Calculated properties

tetragonal GaScP2 [No. 115]; PET-MAD-S 1.6 (machine-learned potential); unit cell volume (8 atoms) 184.6 Å³
hexagonal LaNiPt3B [No. 191]; DFT (r2SCAN); unit cell volume (12 atoms) 190.0 Å³
orthorhombic Mg2C3 [No. 58]; DFT (LDA); unit cell volume 123.8 Å³; number of formula units Z 2
monoclinic BeGaSiN3 [No. 4]; hybrid DFT (HSE06); unit cell volume (24 atoms) 222.7 Å³
orthorhombic Hf2TiN [No. 71]; DFT (r2SCAN); unit cell volume 129.8 Å³; number of atoms in the cell 8; volume per atom 16.22 Å³
triclinic C10H6F2AuI4N2 [No. 2]; rVV10; unit cell volume (25 atoms) 422.2 Å³
triclinic C12H10N10Zn [No. 2]; r2SCAN+rVV10; unit cell volume (Z = 2) 676.5 Å³
tetragonal TaW5Rh2 [No. 115]; rVV10; unit cell volume 130.2 Å³; number of formula units Z 1
triclinic Ni2Ru3Ir6 [No. 2]; DFT (r2SCAN); unit cell volume (11 atoms) 147.8 Å³
galena (PbS); MS2; unit cell volume 209.3 Å³; number of atoms in the cell 8
In3GaTe4 [I422]; DFT-PBEsol; unit cell volume (16 atoms) 470.4 Å³; volume per atom 29.40 Å³
hexagonal ZrTe2 [No. 194]; rVV10; unit cell volume (Z = 2) 192.0 Å³
monoclinic Cd3MgZn2Se5Te [No. 8]; hybrid DFT (HSE06); unit cell volume (24 atoms) 660.1 Å³
tetragonal LaPdAuSn2 [No. 129]; DFT (r2SCAN); unit cell volume 234.5 Å³; number of formula units Z 2
Sc2Ru4ZnGa [P4/mmm]; MACE-MPA-0 (machine-learned potential); unit cell volume (Z = 1) 121.9 Å³; volume per atom 15.24 Å³
Y5Cu3 [P4/mmm]; DFT (r2SCAN); unit cell volume 193.4 Å³; number of formula units Z 1
hexagonal Ti5Ge [No. 189]; r2SCAN+rVV10; unit cell volume (6 atoms) 98.16 Å³
Mn3Fe4 [I4/mmm]; DFT (r2SCAN); unit cell volume 176.8 Å³; number of atoms in the cell 14
tetragonal Ti5Mo3 [No. 123]; DFT (LDA); unit cell volume (8 atoms) 122.5 Å³
orthorhombic CrIr [No. 62]; DFT (r2SCAN); unit cell volume 108.4 Å³; number of formula units Z 4
monoclinic Ca3LaGaSb4 [No. 14]; DFT (r2SCAN); unit cell volume (Z = 8) 2256 Å³
Ti4GeSi [I422]; r2SCAN+rVV10; unit cell volume 188.6 Å³; number of formula units Z 2
orthorhombic MoWTl2O8 [No. 47]; PET-OMat-S (machine-learned potential) (remark: doubtful: it relaxed to a cell whose proportions differ from the given one's by over 8%); unit cell volume 161.2 Å³; number of formula units Z 1
triclinic BaPb3Ga4O10 [No. 1]; SevenNet-0 (machine-learned potential); unit cell volume (18 atoms) 294.3 Å³; volume per atom 16.35 Å³